DFT results

| Compound | Symmetry | Theory | Remark | Magnetic moment [μB/formula unit] |
|---|---|---|---|---|
| manganese gallium tantalum fluoride (MnGa7Ta8F48) | P1, triclinic | PBE0 | the magnetic order is undecided | 6.00 |
| CoPd2Ni5 | Immm | DFT-PBEsol | - | 5.54 |
| tantalum silicide (TaSi) | Immm, orthorhombic | DFT (r2SCAN) | - | 0.00 |
| zinc vanadium oxide (Zn4V2O9) | P2_1, monoclinic | DFT (r2SCAN) | - | 0.00 |
| Ti-Pt-Al compound TiPt2Al4 | R-3m, rhombohedral | DFT (r2SCAN) | other calculations of this phase find no net moment | 0.99 |
| Mn3SnC | Pm-3m | vdW-DF2 | other calculations of this phase find no net moment | 3.06 |
| NaCoPO4 | Aem2, orthorhombic | DFT-PBE | - | 0.00 |
| Re2S3Te | P3m1 | DFT-PBE | - | 0.41 |
| magnesium tungsten carbide (MgW2C3) | C2/m, monoclinic | DFT (r2SCAN) | - | 0.00 |
| iron phosphide (Fe2P) | Pnma, orthorhombic | DFT-PBEsol | - | 1.49 |
| calcium titanium boride (CaTiB4) | P6/mmm, hexagonal | DFT-PBE | - | 0.00 |
| Fe-Ru-Al compound FeRu4Al3 | P4/mmm, tetragonal | DFT (r2SCAN) | - | 0.00 |
| Sr2Mg4InGa2AlN8 | P2/m, monoclinic | DFT (r2SCAN) | - | 0.00 |
| Fe-Ni-Pt compound Fe2NiPt | P4/mmm, tetragonal | PBEsol+SOC | - | 6.35 |
| SrCu2ZnSe3 | Pnma | DFT (r2SCAN) | - | 0.00 |
| Dy-Ir-Al compound DyIrAl2 | Cmcm, orthorhombic | DFT-PBEsol | not the ground state | 4.84 |
| Sr2PbMnO6 | P-3m1 | DFT-PBE | not the ground state | 3.0 |
| Ag2HgCl6 | P21/c | r²SCAN+rVV10 | - | 0.00 |
| CuAlP2S6 | P2_1/c, monoclinic | r²SCAN+D4 | - | 0.00 |
| CaAgAsO4 | Cmcm | DFT (r2SCAN) | - | 0.00 |
| Ba7MnNb4V4O24 | C2, monoclinic | hybrid DFT (HSE06) | - | 0.00 |
| copper aluminum oxide (CuAl2O4) | I4_1/amd, tetragonal | DFT (r2SCAN) | - | 0.00 |
| CsIClF | Cm, monoclinic | DFT (r2SCAN) | - | 0.00 |
| Nb4C3N | R-3m, rhombohedral | DFT (r2SCAN) | - | 0.00 |